| compound | space group | case | method | remark | result |
|---|---|---|---|---|---|
| Mn2PtSe6 | C2/m | - | r2SCAN+rVV10 | - | mean phonon frequency 167 cm-1; Debye temperature of the mean phonon frequency 320 K; widest phonon gap 9 cm-1; zero point energy 31.0 meV/atom; isochoric specific heat at 298 K 0.271 J/(g K) |
| 4H-SiC channel with an a-Si0.6Zr0.4O1.22N0.52 dielectric | - | - | r²SCAN | a learned potential made the glass | insulator density 3.607 g/cm³; insulator's optical permittivity 3.615 |
| cubic Cr1 Mn1 Ru1 Sn1 | F-43m | - | r²SCAN | - | unscreened plasma energy of free electrons 3.96 eV; lowest plasmon 17.91 eV; sunlight absorbed by an opaque piece 53 %; daylight through a 10 nm film 27 %; mean interband ε2 from 800 to 2500 nm 13 |
| orthorhombic Cs5 O4 Pm1 | Pmmn | - | r2SCAN+rVV10 | - | nearest neighbours (Pm–O) 2.24 Å; nearest neighbours (Cs–O) 2.83 Å |
| monoclinic ordered MgS0.6Se0.4 | Cm | -2.4% biaxial strain parallel to (001) | HSE06 | - | computed band gap 3.83 eV |
| triclinic C11H13N3O8 | P-1 | - | HSE06 | - | computed least direct gap 4.27 eV; computed band gap with spin-orbit coupling 4.15 eV |
| HfNI | R-3m | electrons | HSE06 + spin-orbit coupling | - | Seebeck coefficient at 300 K (doping 1e+18 per cm³) -589 μV/K; Seebeck coefficient at 300 K (doping 1e+19 per cm³) -391 μV/K; Seebeck coefficient at 300 K (doping 1e+20 per cm³) -193 μV/K; Seebeck coefficient at 300 K (doping 1e+21 per cm³) -35 μV/K |
| monoclinic Cl6 Er1 Na3 | P21/c | - | r2SCAN+rVV10 | - | bulk over shear modulus 2.06; longitudinal sound speed 3.68 km/s; transverse sound speed 2.00 km/s; mean sound speed 2.23 km/s; Debye temperature 230 K; minimum lattice thermal conductivity 0.51 W/(m K) |
| orthorhombic As1 B1 Hg3 O7 | Pna21 | F_O | a hydrogen-like model (on r2SCAN's band mass) | a hydrogen-like estimate | defect's deepest level by HSE06, from the nearer band edge 0.02 eV; dopant donor level below the conduction-band bottom, by HSE06 0.02 eV |
| monoclinic B4 Ba1 H1 N5 | P21/c | - | r²SCAN | - | volume 12.9 Å³ per atom |
| beta-LiUO2(AsO4) | - | - | r²SCAN | - | quadrupole coupling size (As) 11.3 MHz; highest NQR line (As) 5.66 MHz |
| MgRhCo2C | Pmmm | Li substituting for Mg, 1 in 6 | SevenNet-0 (machine-learned potential) | - | substitution energy 0.50 eV |
| KTbS2 (0001)/SrY2O4 (100) stack | - | - | r2SCAN+rVV10 | - | work of separation 0.97 J/m²; shortest distance across 2.60 Å; interface dipole -1.66 eV |
| (1 0 1) tetragonal Mg1 N2 Ti1 surface | I41/amd | MgN termination above TiN | r²SCAN | - | computed gap at face 0.12 eV |
| (1 3 1) beta-FeP4 surface | - | P termination above P and Fe, from the bulk band edges | HSE06 | - | surface ionization energy 5.83 eV |
| CePd2Ga2 | P4/nmm | - | r²SCAN | - | plasma frequency 4.00 eV; rms Fermi velocity 4.08 ×10⁵ m/s; resistivity times mean free path 13.2 ×10⁻¹⁶ Ω m²; lowest plasma frequency 2.54 eV; highest plasma frequency 4.56 eV; resistivity times mean free path along best axis 10.0 ×10⁻¹⁶ Ω m² |